Computed values

Formula  Symmetry  Functional  Result
Sc₃PdAuIn₃  P-6, #174  r2SCAN meta-GGA  unscreened Drude plasma energy 4.02 eV; lowest bare plasma energy over all polarisations 3.00 eV; lowest plasmon frequency 12.35 eV; quasi-static Q_LSPR (−ε_1/ε_2) at 633 nm 0.22; solar absorptance at zero transmittance 39 %; daylight transmission at 10 nm thickness 27 %
Ti₃Zn₂Al  P4/mmm, #123  r2SCAN meta-GGA  electron occupation of the 3d subshell per titanium atom 3.1; centre of gravity of the occupied Ti 3d states with respect to the Fermi energy -1.53 eV; electron occupation of the 3d subshell per zinc atom 9.9; centre of gravity of the occupied Zn 3d states with respect to the Fermi energy -7.26 eV; electron occupation of the 3p subshell per aluminum atom 2.5; centre of gravity of the occupied Al 3p states with respect to the Fermi energy -3.15 eV